First-principles data

orthorhombic Ag2Au (Cmcm); r2SCAN; cell volume V: 208.8 Å³; number of formula units Z: 4
LaGaOSeS (P21/m); HSE06; volume of the conventional unit cell (20 atoms): 387.4 Å³; volume per atom: 19.37 Å³
tetragonal Ca2Pd4Ga3Ge (P-4m2); r2SCAN; cell volume (10 atoms): 187.8 Å³; volume per atom: 18.78 Å³
monoclinic GaAl3N4 (Cm); PET-MAD-S 1.6 (machine-learned potential); unit-cell volume: 170.6 Å³; number of formula units Z: 2
O3-NaScO2 (R-3m); r2SCAN; conventional cell volume (hexagonal axes, 12 atoms): 140.5 Å³
Hf3Ti2N5 (R-3m); PBE; unit cell volume (hexagonal axes, 30 atoms): 328.5 Å³
monoclinic Cs2Na2PbSi11As10P2 (Pm); r2SCAN; unit cell volume (28 atoms): 782.3 Å³
triclinic MgGa2S3Se (P1); r2SCAN; cell volume: 161.5 Å³; number of formula units Z: 1
orthorhombic Mo2IrCu2Pt3 (Pmm2); r2SCAN; unit-cell volume: 114.9 Å³; number of formula units Z: 1
tetragonal YSc4Ir5 (P4/mmm); r2SCAN; unit cell volume (10 atoms): 172.7 Å³
Cu2MnTiS4 (Fmm2); r2SCAN; unit cell volume (32 atoms): 615.7 Å³
monoclinic Fe7Sn7F34 (C2/m); r2SCAN+rVV10 (remark: not the ground state); unit cell volume (Z = 2): 1326 Å³; volume per atom: 13.81 Å³